* strontium ruthenium oxide (Sr6Ru3O14) (P3): PBEsol+U highest polar longitudinal frequency 796 cm-1